- C15 Fe2Zr (Fd-3m): revTPSS net magnetic moment 3.1 μB per formula unit
- Hf5CuAl3 (P63/mcm): r²SCAN magnetic moment 0.39 μB/formula unit
- KIrS2 (P-3m1): GGA-PBE total spin moment per formula unit 0.00 μB
- rhombohedral Au4Ca3 (R-3): r²SCAN+rVV10 magnetic moment 0.00 μB per formula unit
- tetragonal Ir18Ti17Y (P4/mmm): r²SCAN net magnetic moment 0.00 μB per formula unit
- monoclinic WPb2CaO6 (Pc): r²SCAN net moment per formula unit 0.00 μB
- monoclinic PdGeF8 (C2): r²SCAN magnetic moment per formula unit 0.00 μB
- rhombohedral Al3Fe8 (R-3m): r²SCAN+rVV10 total spin moment per formula unit 19.33 μB
- hexagonal GaAcGe (P63/mmc): r²SCAN total magnetic moment 0.00 μB/formula unit
- CsTiTeSe (Cc): HSE (remark: another spin order may be lower) magnetic moment 1.0 μB/formula unit
- Rb3Cu2F7 (I4/mmm): r²SCAN magnetic moment 0.00 μB/formula unit
- orthorhombic V3KO7 (Pmmn): r²SCAN+U total spin moment per formula unit 0.00 μB
- cubic GaIn7P8 (F-43m): r²SCAN+rVV10 magnetic moment 0.00 μB/formula unit
- orthorhombic CdNaAs (Pnma): HSE net magnetic moment 0.00 μB/formula unit
- rhombohedral MgSi2C2 (R-3m): r²SCAN magnetic moment per formula unit 0.00 μB
- trigonal Tl31InP16O56 (P3): r²SCAN total spin moment 0.00 μB per formula unit
- orthorhombic lanthanum monosilicide (Cmcm): r²SCAN (remark: the magnetic order is undecided) magnetic moment 0.15 μB/formula unit
- monoclinic SnGeI4 (P2/c): HSE06+D3 total magnetic moment per formula unit 0.00 μB
- cubic ReTaTi2 (Fm-3m): GGA-PBEsol total magnetic moment 0.00 μB per formula unit
- tetragonal ZrCu2O5 (I4/mcm): r²SCAN total magnetic moment 1.30 μB/formula unit
- monoclinic MnSr2O4 (P21/c): r²SCAN+U total magnetic moment per formula unit 0.00 μB
- tetragonal Au2PtMn (P4/mmm): HSE03 (remark: not the ground state) total spin moment per formula unit 4.91 μB
- monoclinic NpTlBr6 (C2/m): r²SCAN+rVV10 total magnetization per formula unit 0.00 μ_B
- galaxite (manganese aluminate): HSE (remark: in its own antiferromagnetic order) total magnetization per formula unit 0.00 μ_B